- RhBi3 [Cmcm]: r2SCAN+rVV10 Fermi-level DOS including spin-orbit effects 0.49 per eV per atom
- Rh2SbAs [#31]: r²SCAN Sb-site V_zz -14.5 ×10²¹ V/m², asymmetry parameter η of the Sb EFG tensor 0.63, magnitude of e²qQ/h at the Sb site 191 MHz, highest pure quadrupole resonance frequency of antimony 53.7 MHz, As-site V_zz 8.98 ×10²¹ V/m², asymmetry parameter η of the As EFG tensor 0.58
- CuV2 [#69], +2.4% biaxial strain in the (001) plane: GGA-PBEsol (remark: doubtful: the k-mesh, or the interpolation on it, may be too coarse) mean density of states in a window of roughly ±0.2 eV centred on E_F 0.886 states/eV per atom
- Rb2SiSb2 [#72], -0.5% biaxial strain in the (010) plane: r²SCAN volume 39.2 Å³ per atom
- pyrite-type NiAs2 [Pa-3]: r²SCAN bulk modulus B 127 GPa
- Bi5Sc10Sb3Te2 [#38]: PET-OMat-S (machine-learned potential) Hill shear modulus 29.56 GPa, modulus of elasticity (Hill average) 76.10 GPa, highest Γ-point phonon frequency of the simulation cell 198.3 cm⁻¹, mixing enthalpy with respect to I4/mmm Sc5Bi4Te and I4/mmm Sc5Sb4Te 2.065 meV atom⁻¹, Poisson's ratio (Hill) 0.287, aggregate compressional wave velocity V_P 3.869 km s⁻¹
- Ni2Cu2Ti [#139], on the lattice of TiCu2Al2: GGA-PBEsol lowest ω_opt(Γ) (< 0 if imaginary) 114.4 cm⁻¹
- Cd2BeSSe2 [#44], on the lattice of BeZn2SSe2: GGA-PBEsol ⟨d_NN⟩ 2.275 Å, average nearest-neighbor distance at the 4-coordinate Cd site 2.454 Å
- beta-CrO2H [#31]: r2SCAN+U piezoelectric coefficient e_33 along the direction of its maximum 0.88 C/m², highest longitudinal piezoelectric charge constant 2.2 pC/N, maximum shear piezoelectric coefficient 2.9 pC/N, hydrostatic piezoelectric charge coefficient 3.7 pC/N, lowest eigenvalue of the piezoelectric strain tensor d_3jk (field along polar axis 3) 0.5 pC/N, highest e31,f of a substrate-clamped film 0.57 C/m²
- KLiMnO2 [C2/m]: HSE magnitude of the largest Mn magnetic moment within atomic spheres 3.92 μB
- Zn17Gd2 [#166]: r²SCAN (remark: metallic, and in good metals electrons carry most of the heat) K/μ 1.49, speed of longitudinal sound waves 4.71 km s⁻¹, transverse speed of sound 2.80 km s⁻¹, average sound speed v_avg 3.10 km s⁻¹, Debye characteristic temperature 370 K, theoretical minimum κ_L 0.92 W/(m·K)
- AlGaSe3 [#9]: r2SCAN+rVV10 bulk modulus B 38 GPa
- Pd12Mn3Nb [#123]: r2SCAN with spin–orbit coupling magnetic anisotropy constant K 0.044 MJ/m³, E_MAE 0.022 meV per magnetic atom, spin magnetisation 0.69 T
- SbP3 [#1]: rVV10 length of lattice vector a 3.682 Å, density ρ 3.881 g/cc, ⟨d_NN⟩ 2.371 Å, average distance d_avg from Sb to the 3 nearest atoms 2.648 Å
- Zn4PbSe3Te2 [#160]: HISS volume 27.4 Å³ per atom
- CrW5Pt2 [P-4m2]: HSE (remark: doubtful: it includes the strain energy of another functional's geometry) mixing enthalpy with respect to Pm-3n Cr3Pt and Pm-3n W3Pt -113.6 meV atom⁻¹
- Sc3Ru4Sn [R-3m]: r²SCAN reflectance dip wavelength 680 nm, reflectance R(λ_dip) 35 %
- PdSr6P [#12]: r2SCAN+rVV10 closest Sr–P contact distance 3.00 Å, closest Sr–Pd contact distance 3.01 Å
- Al3Cu6PdLa2 [#10]: r²SCAN unscreened Drude plasma energy 4.25 eV, lowest of the three principal unscreened plasma energies 3.63 eV, lowest bulk plasmon energy 12.86 eV, plasmonic FOM (−Re ε/Im ε) at 633 nm 0.51, α_s (opaque sample) 36 %, light transmittance τ_v of a 10 nm layer 36 %
- TeO2 [#2]: r²SCAN C45 1.1 GPa, C46 13.5 GPa, C56 -0.8 GPa
- Zn5Mg4Sc [#123]: r²SCAN spectral width of the hyperbolic regime 0.00 eV, average interband ε₂ between 800 and 2500 nm 68
- CoScAsO [#129]: r²SCAN ΔH_f -1.82 eV per atom
- TiTe5 [Cmcm]: vdW-DF-cx ΔH_f -0.36 eV per atom
- anti-La2O3-type Mg3Sb2, at 300 K: r2SCAN+rVV10 50% quantile of the κ_L-weighted phonon frequency distribution 50 cm⁻¹, 90% quantile of the κ_L-weighted phonon frequency distribution 114 cm⁻¹
- Ga8Mg3 [#71]: r²SCAN worst-axis resistivity scaling figure of merit ρ_0 × λ 31.7 ×10⁻¹⁶ Ω m²
- Pd4TiGe3 [#139]: HSE theoretical VBM–CBM gap 0.00 eV
- Ga4SiO8 [#12], conduction-band electrons: HSE06 with spin–orbit coupling absolute Seebeck coefficient S(T = 600 K) at doping level N = 1e+18 cm⁻³ -440 uV/K, absolute Seebeck coefficient S(T = 600 K) at doping level N = 1e+19 cm⁻³ -246 uV/K, absolute Seebeck coefficient S(T = 600 K) at doping level N = 1e+20 cm⁻³ -89 uV/K
- YSb3O9 [#11]: r2SCAN shifted to the HSE06 gap long-wavelength refractive index 1.95, ε_∞ 3.81, real part of the complex refractive index at 589 nm 1.99, optical anisotropy Δn in the long-wavelength limit 0.047, birefringence (λ = 589 nm) 0.047, V_d 32
- FeV2B2 [#71]: r²SCAN B-site V_zz 0.12 ×10²¹ V/m², asymmetry parameter η of the B EFG tensor 0.82, magnitude of e²qQ/h at the B site 0.117 MHz, highest pure quadrupole resonance frequency of boron 0.065 MHz
- FeCaBaF7 [#14]: r2SCAN+U hull distance 27 meV atom⁻¹, density ρ 4.26 g/cc
- Rh3MgLa2Sb4 [#115]: r²SCAN closest Rh–Sb contact distance 2.61 Å, closest Mg–Sb contact distance 2.77 Å, closest La–Sb contact distance 3.46 Å
- Sr3Pd2As3 [Cmcm]: r2SCAN+rVV10 L* value 70, CIELAB a* -2, colour coordinate b* 3, metric chroma C*_ab 3